* Fe5Co2 [C2/m]: EAM (force field) unit-cell volume 161.1 Å³, number of formula units Z 2
* CuMg3O4 [Pm-3m]: MACE-MPA-0 (machine-learned potential) volume of the unit cell 76.73 Å³, number of formula units Z 1
* Co2Pt [Cm]: SevenNet-0 (machine-learned potential) cell volume 153.5 Å³, number of atoms in the cell 12, volume per atom 12.79 Å³
* O3SrZr [Amm2]: MACE-MPA-0 (machine-learned potential) cell volume 148.8 Å³, number of atoms in the cell 10
* B19 PtTi [Pmma]: HSE06 volume of the unit cell (4 atoms) 61.44 Å³, volume per atom 15.36 Å³
* Al5Ga2Li4Ru6 [I4/mmm]: r²SCAN+rVV10 volume of the conventional unit cell (34 atoms) 496.7 Å³
* pyrochlore Gd2O7Sn2: PBE+U volume of the unit cell 1189 Å³, number of formula units Z 8
* CoIrMgSn [F-43m]: MACE-MPA-0 (machine-learned potential) cell volume 245.9 Å³, number of atoms in the cell 16
* BiCu3 [I4/mmm]: PET-OMAD-S (machine-learned potential) unit cell volume (8 atoms) 122.7 Å³
* Br3ISr2 [P-4m2]: MACE-MPA-0 (machine-learned potential) cell volume V 221.1 Å³, number of formula units Z 1
* AuCdY4Zn2 [Pmm2]: r²SCAN volume of the unit cell 188.3 Å³, number of atoms in the cell 8, volume per atom 23.54 Å³
* BiSbTe3 [P21/m]: PET-MAD-S 1.6+D3(BJ) (machine-learned potential) unit cell volume 340.6 Å³, number of atoms in the cell 10
* Cu2LuS4Sc [Pc]: r²SCAN cell volume (16 atoms) 299.7 Å³
* GePbS3SeSn2 [Pm]: SOGGA volume of the conventional unit cell 189.7 Å³, number of formula units Z 1
* Pd2Si3 [P-4c2]: r²SCAN unit cell volume (Z = 4) 307.4 Å³, volume per atom 15.37 Å³
* B2 InSb: r²SCAN cell volume (2 atoms) 53.90 Å³